Calculated properties

Calculations on Zn2SnO4 (space group P4122) (carriers: holes) with HSE06 with spin-orbit coupling where it matters, averaged at 300 K, over all directions yield a HSE06 mean hole effective mass mh* of 4.01 m_e.